1. C2N4O4Se3 in C2/c: r²SCAN+D3(BJ) unit-cell volume (52 atoms) 829.9 Å³
2. Zr5SiBi3 in P63/mcm: r2SCAN unit-cell volume 398.5 Å³, number of atoms in the cell 18
3. YCoC2H in Amm2: r2SCAN unit-cell volume 98.60 Å³, number of formula units Z 2, volume per atom 9.860 Å³
4. AgW in Cmmm: PBEsol unit-cell volume (Z = 2) 64.36 Å³
5. PbW5 in Cmmm: BEEF-vdW unit-cell volume (12 atoms) 207.6 Å³, volume per atom 17.30 Å³
6. RhRuVZn in F-43m: PBEsol unit-cell volume (Z = 4) 208.9 Å³
7. Cd3MgSeTe3 in P3m1: r2SCAN unit-cell volume 266.0 Å³, number of atoms in the cell 8, volume per atom 33.25 Å³
8. AuBa2Ca in R3m: r2SCAN unit-cell volume (hexagonal axes, 12 atoms) 574.8 Å³
9. AsPb2Sb3Sn2 in C2/m: r2SCAN unit-cell volume 462.8 Å³, number of formula units Z 2
10. Ta4FeZn in P4/mcc: PBEsol unit-cell volume 190.3 Å³, number of atoms in the cell 12
11. Li2Mo2O5(SeO3)2 in Pmn21: r²SCANh unit-cell volume (204 atoms) 2642 Å³
12. La7O30Ta3W4 in P-1: r2SCAN unit-cell volume 581.2 Å³, number of formula units Z 1
13. RhSnTa in P6_3/mmc: r2SCAN unit-cell volume (Z = 2) 102.9 Å³
14. thallium monotelluride (TlTe) in Fm-3m: r²SCAN+rVV10 unit-cell volume (8 atoms) 254.7 Å³
15. CuGeLa in P6_3/mmc: PBEsol unit-cell volume (6 atoms) 127.3 Å³, volume per atom 21.22 Å³
16. divanadium trioxide (V2O3) in P-1: r²SCAN+U unit-cell volume (30 atoms) 293.4 Å³, volume per atom 9.780 Å³
17. Hf3N2Ti in Amm2: r2SCAN unit-cell volume (12 atoms) 175.2 Å³
18. ErNaS2 in R-3m: PET-OMat-S (machine-learned potential) unit-cell volume (hexagonal axes) 270.3 Å³, number of formula units Z 3
19. In5Ga3Te4Se4 in Cm: r²SCAN+D3(BJ) unit-cell volume 940.7 Å³, number of formula units Z 2, volume per atom 29.40 Å³
20. B2 BePd in Pm-3m: PBE unit-cell volume 22.67 Å³, number of atoms in the cell 2
21. In3Pd8Sb in P-6m2: MACE-MPA-0 (machine-learned potential) unit-cell volume (12 atoms) 208.3 Å³
22. Sn2AsSe in P4/mmm: PBEsol unit-cell volume (4 atoms) 98.76 Å³, volume per atom 24.69 Å³
23. S2SeZr2 in C2/c: r2SCAN unit-cell volume (Z = 4) 425.2 Å³, volume per atom 21.26 Å³
24. ScSi2Yb2 in P4/mbm: r2SCAN unit-cell volume 222.1 Å³, number of atoms in the cell 10